Calculated properties

Compound  Space group  Method  Result
B₂AsN  P4̄m2  r²SCAN+D4  unit-cell volume 37.95 Å³; number of atoms in the cell 4; volume per atom 9.488 Å³
ScZrGe  P4/nmm  DFT (LDA)  volume of the conventional unit cell 117.9 Å³; number of atoms in the cell 6
luzonite-type In3GaAs4  P-43m  DFT (LDA)  cell volume 208.6 Å³; number of formula units Z 1
SrNdAlGeO₆  P4/n  DFT (r2SCAN)  conventional cell volume 216.4 Å³; number of formula units Z 2
Cd₂Sb₂Se₃S₂  R3m  r²SCAN+rVV10  volume of the conventional unit cell (hexagonal axes, Z = 3) 706.3 Å³; volume per atom 26.16 Å³
Sc2NiPtSb2  P-4m2  DFT (PBEsol)  unit cell volume 118.2 Å³; number of atoms in the cell 6; volume per atom 19.71 Å³
Sc₄PdCo₃  R3̄m  DFT (PBEsol)  unit-cell volume (hexagonal axes) 366.1 Å³; number of atoms in the cell 24
Sr2SeH2  P-3m1  PBE0-1/3  volume of the conventional unit cell (Z = 1) 112.4 Å³; volume per atom 22.47 Å³
Y₂ZrO₅  P2₁/c  DFT (r2SCAN)  unit cell volume (32 atoms) 429.1 Å³; volume per atom 13.41 Å³
tetragonal ZrO₂  -  vdW-DF  unit-cell volume (6 atoms) 71.87 Å³
Pb₂SO₅  C2/m  SCAN  unit-cell volume 488.8 Å³; number of formula units Z 4
Y₅PtZn₄  P4/mmm  DFT (r2SCAN)  cell volume 222.9 Å³; number of formula units Z 1; volume per atom 22.29 Å³
Na4CoO3  Cc  PBE+U  cell volume (32 atoms) 483.2 Å³; volume per atom 15.10 Å³
Ca₂MgNSb  P4/mmm  SevenNet-0 (machine-learned potential)  volume of the unit cell (5 atoms) 105.0 Å³
Pd₃Pb  Pm3̄m  DFT (r2SCAN)  unit cell volume 67.48 Å³; number of atoms in the cell 4
BaCa₂PbO  P4/mmm  revPBE+D3(BJ)  unit cell volume (5 atoms) 133.1 Å³
GaNbO₄  I4̄  mBEEF  volume of the unit cell (12 atoms) 292.5 Å³
Cs2WOCl5  I4mm  DFT (PBEsol)  cell volume V 516.2 Å³; number of formula units Z 2
CaCu3Zn2  P6/mmm  DFT (PBEsol)  unit cell volume (Z = 1) 91.98 Å³
VMo8  I4/mmm  DFT (PBEsol)  cell volume V 271.0 Å³; number of atoms in the cell 18
Ba₃Bi₂TeO₉  P3̄c1  DFT (r2SCAN)  unit cell volume (Z = 2) 494.7 Å³; volume per atom 16.49 Å³
Ca2MgP2  P3m1  r²SCAN+rVV10  unit-cell volume 119.9 Å³; number of atoms in the cell 5; volume per atom 23.98 Å³
Ta₃V₃C  I4₁/amd  DFT (r2SCAN)  volume of the unit cell 805.3 Å³; number of formula units Z 8
Pb₅Te₂I₆  C2/m  rev-vdW-DF2  cell volume (Z = 2) 1018 Å³; volume per atom 39.15 Å³
TlScTe2  I4/mcm  r²SCAN+rVV10  unit-cell volume 534.4 Å³; number of atoms in the cell 16; volume per atom 33.40 Å³
YScIn₂N₄  I4/mmm  PET-OMat-S+D3(BJ) (machine-learned potential)  volume of the unit cell 205.6 Å³; number of atoms in the cell 16
Au₂Bi₂Sb  R3̄m  r²SCAN+rVV10  unit cell volume (hexagonal axes) 383.4 Å³; number of atoms in the cell 15
Ca3PdN  Pmma  DFT (r2SCAN)  unit cell volume (Z = 2) 218.8 Å³
KRbAu₂  Fm3̄m  DFT (PBE)  volume of the unit cell 556.5 Å³; number of formula units Z 4
EuIr₃B₂  P6/mmm  DFT (r2SCAN)  conventional cell volume (6 atoms) 81.24 Å³
ScPaF8  P4/mcc  r²SCAN+rVV10  unit cell volume 238.0 Å³; number of atoms in the cell 20
Gd₂US₅  Pnma  DFT (r2SCAN)  unit cell volume 702.1 Å³; number of atoms in the cell 32